First-principles data

1. calcium fluoride CaF2 (P6/mmm, no. 191): a learned potential, harmonic, at constant volume, without any electrons' part, on a structure that the potential relaxed and DFT didn't harmonic phonon heat capacity at 298 K calculated with a machine-learned potential 65.4 J/(mol K) [observed: CaF2 (Fm-3m): heat capacity = 64.8 J/(mol K) (273 K)]
2. TiCoNiAl (F-43m): PBEsol+DMFT Sommerfeld coefficient γ 14.192 mJ/(mol K²)